Within r2SCAN meta-GGA, CaNi5 (space group P6/mmm, #191) is found to have a unit cell volume of 80.10 Å³, a number of atoms in the cell of 6 and a volume per atom of 13.35 Å³.
Within DFT (PBEsol), BaAl2B2O7 (space group R32) is found to have a unit cell volume (hexagonal axes, Z = 3) of 534.1 Å³ and a volume per atom of 14.84 Å³.
B2GaNSb2 (space group P3m1, #156) was studied in HSE06 hybrid DFT, where its cell volume V equals 96.14 Å³ and its number of atoms in the cell equals 6.
Within DFT (PBEsol), Sr2AgZn (space group P4/mmm) is found to have a unit cell volume (Z = 1) of 113.0 Å³.
Ce5Gd2O13 (space group R3m) was studied in r2SCAN meta-GGA, where its unit cell volume (hexagonal axes, Z = 3) equals 844.8 Å³.
Within PET-OMat-S (machine-learned potential), Si2Th (space group Fm-3m, #225) is found to have a conventional cell volume (12 atoms) of 314.5 Å³.
CdMg5Te6 (space group C2, #5) was studied in PET-MAD-S 1.6 (machine-learned potential), where its cell volume V (24 atoms) equals 652.5 Å³.
Within PET-OMat-S (machine-learned potential), GeHf2N (space group P6_3/mmc, #194) is found to have a cell volume V (8 atoms) of 123.1 Å³ and a volume per atom of 15.39 Å³.
Within r2SCAN meta-GGA, AsIn3Sb2 (space group Imm2, #44) is found to have a unit cell volume (Z = 2) of 395.0 Å³.
Within DFT-LDA, TeZn is found to have a volume of the conventional unit cell (Z = 4) of 218.7 Å³.
Within PBE+D3, Na2MnGe2Se6 (space group I4/mcm) (remark: D3 may have made this false) is found to have a unit cell volume (Z = 4) of 1095 Å³.
Rb2MnFeS4 (space group C2) was studied in r2SCAN meta-GGA, where its volume of the conventional unit cell equals 440.2 Å³, its number of formula units Z equals 2 and its volume per atom equals 27.51 Å³.
Within r2SCAN meta-GGA, MgGeCS (space group Pmm2) is found to have a cell volume (4 atoms) of 66.81 Å³ and a volume per atom of 16.70 Å³.
Within PET-MAD-S 1.6 (machine-learned potential), B6NP5 (space group Pmm2) is found to have a conventional cell volume (12 atoms) of 128.3 Å³ and a volume per atom of 10.69 Å³.
Within DFT (PBE), Rh6AgGe3Sb (space group P-6m2) is found to have a cell volume of 176.6 Å³ and a number of atoms in the cell of 11.
Within r2SCAN meta-GGA, B2Hf2Zn (space group Cmmm, #65) is found to have a unit cell volume (Z = 2) of 130.0 Å³ and a volume per atom of 13.00 Å³.